Calculated properties

Within r2SCAN, CsNa3P4O12·4H2O [Imm2] is found to have a minimum hydrogen–oxygen bond distance d_min of 0.97 Å, a minimum phosphorus–oxygen bond distance d_min of 1.48 Å, a minimum sodium–oxygen bond distance d_min of 2.35 Å and a minimum cesium–oxygen bond distance d_min of 3.09 Å.

Within r²SCAN+U, CaO2V [R-3m] is found to have an electron effective mass m* of 2.20 m_e.

Within r²SCAN with HSE06 band edges, C on P's site in Mg3P2 [Ia-3] (site 8a at 0 0 0, in the growth that favours it most) (remark: further charges may be stable) is found to have a defect formation energy E^f for a mid-gap Fermi level of 1.62 eV.

Ba3Si6O9N4 [P3] was studied in r2SCAN, where its G-modulus equals 57.3 GPa, its elastic modulus (E) equals 143 GPa, its transverse contraction ratio equals 0.25, its ρ_calc equals 4.18 g/cm³, its hydrostatic bulk modulus equals 90.2 GPa and its elastic anisotropy (universal index) equals 0.68.

Within r2SCAN, CaCu2LaO5 [P4/mmm] is found to have a second-order elastic constant C11 of 327 GPa, a second-order elastic constant C12 of 136 GPa, a second-order elastic constant C13 of 59.8 GPa, a second-order elastic constant C33 of 215 GPa, a second-order elastic constant C44 of 55.0 GPa and a second-order elastic constant C66 of 115 GPa.

Ca6CoN5 [P63/mcm] (at 300 K) was studied in r2SCAN, where its lattice thermal conductivity equals 4.9 W/(m·K), its lattice contribution to thermal conductivity in the isotopically pure limit equals 4.9 W/(m·K), its lattice thermal conductivity κL for 100 nm grains equals 3.8 W/(m·K), its thermal diffusivity of the lattice equals 2.4 mm²/s, its ρc_v equals 2.05 MJ/(m³ K) and its heat-capacity-weighted anharmonic phonon linewidth as a percentage of frequency equals 2.3.

Within r2SCAN, P4Pd6Y [P-6m2] is found to have a partial DOS of Y 4d states at EF per eV and Y atom of 0.30, a partial DOS of Pd 4d states at EF per eV and Pd atom of 0.27 and a partial DOS of P 3p states at EF per eV and P atom of 0.36.

SiGeCl4 [Pmn21] (+2% biaxial strain in the (100) plane) was studied in rVV10 (remark: without LO-TO splitting), where its highest-frequency Γ mode without LO–TO splitting equals 570 cm^-1.

Within LDA, Pb on the Bi site in Bi3In3Se8 [R-3m] (on 1 of 6 sublattice sites) is found to have a density of electronic states g(E) within roughly 0.4 eV on either side of the Fermi level of 0.204 states/eV per atom.

Within PBEsol, Cu7Ni5 [Cmmm] is found to have a lattice parameter along the a axis of 4.979 Å, a b of 14.91 Å, a unit cell dimension c of 3.510 Å, a ρ_calc of 9.408 g/cm³ and a mean NN distance of 2.465 Å.

a CsLiS2Zn(103) slab [I-4m2] was studied in r²SCAN+rVV10, where its surface energy γ equals 0.49 J/m^2.

Ca2Ga4Pd3Zn [P-4m2] was studied in r2SCAN, where its bandwidth of hyperbolic dispersion equals 0.00 eV and its mean imaginary part of the interband dielectric function from 800 to 2500 nm equals 40.

GdInS2 [R-3m] was studied in r2SCAN, where its C33 equals 82.74 GPa, its C44 equals 21.40 GPa, its largest local spin magnetic moment μ_spin equals 6.768 μ_B, its νH equals 0.270, its polycrystalline P-wave velocity equals 3.847 km/s and its polycrystalline shear wave velocity equals 2.160 km/s.

Ag8BaZn4 [I4/mmm] was studied in r2SCAN, where its G-modulus equals 17.9 GPa, its elastic modulus (E) equals 49.9 GPa, its transverse contraction ratio equals 0.39, its ρ_calc equals 8.75 g/cm³, its hydrostatic bulk modulus equals 77.8 GPa and its elastic anisotropy (universal index) equals 1.8.

AuInS3Zr [Cmcm] was studied in r²SCAN shifted to the HSE06 gap, where its index of refraction along a at a wavelength of 589 nm equals 3.54, its nb(589 nm) equals 3.15 and its index of refraction along c at a wavelength of 589 nm equals 3.44.

Within r2SCAN, As4Pd7Y3 [C2/m] is found to have a L* (CIELAB colour) of 72, a CIELAB a* of -1, a yellowness (b*) of -1 and a chroma in the CIE L*a*b* colour space of 1.

amorphous Zr19.1Hf7.8La4.4Si2.7O65.9 was studied in r²SCAN+rVV10 (remark: a learned potential made the glass; this method failed its lab check; its conductivities tend to be low), where its harmonic (Allen-Feldman) thermal conductivity at 100 K equals 0.420 W/(m·K), its harmonic (Allen-Feldman) thermal conductivity at 150 K equals 0.588 W/(m·K), its harmonic (Allen-Feldman) thermal conductivity at 200 K equals 0.709 W/(m·K), its harmonic (Allen-Feldman) thermal conductivity at 250 K equals 0.794 W/(m·K), its harmonic (Allen-Feldman) thermal conductivity at 400 K equals 0.926 W/(m·K) and its harmonic (Allen-Feldman) thermal conductivity at 500 K equals 0.966 W/(m·K).

Within r²SCAN+rVV10 shifted to the HSE06 gap, HgC12N6H8Br2 [P-1] is found to have a refractive index n for 589 nm light polarised at 26° to the c axis of 1.80, a principal refractive index at 589 nm approximately along b* of 1.97 and a n (λ = 589 nm, E at 23° to a) of 2.25.

BaNbO6SiSr [F-43m] was studied in PBEsol, where its ρ_calc equals 6.30 g/cm³, its formation energy ΔEcp relative to the most competing phases equals 177 meV per atom and its DOS at EF equals 0.36 per eV per atom.

Within r2SCAN, Nd2Pt2O7 [Fd-3m] (remark: 4f levels left out) is found to have a formation energy relative to the convex hull of 0.0 meV per atom, a ρ_calc of 9.26 g/cm³ and a formation energy with SOC of -2.120 eV atom⁻¹.

CdSe(110) [F-43m]/HfO2(110) [Fm-3m] was studied in r²SCAN+rVV10 with HSE06 band edges, where its VBO (CdSe − HfO2) equals 1.93 eV and its CBO (CdSe − HfO2) equals -2.11 eV.

Within r2SCAN, Ba2UO2(PO4)2 [C2/m] (remark: has imaginary modes; without LO-TO splitting) is found to have a highest-frequency Γ mode without LO–TO splitting of 1132 cm^-1.

Within r²SCAN+rVV10 and r²SCAN, ordered W0.75Mo0.25Se0.5S1.5 [P-6m2] is found to have an average longitudinal optical (LO) phonon energy of 37 meV.

ordered Cs0.5K0.5GaS2 [I422] was studied in r2SCAN, where its harmonic average of the effective mass of holes over crystal directions equals 0.798 m_e, its highest Γ-point phonon frequency of the simulation cell equals 376.3 cm^-1 and its KGaS2–CsGaS2 mixing energy (I4/mcm endmembers as reference) equals 8.551 meV per atom.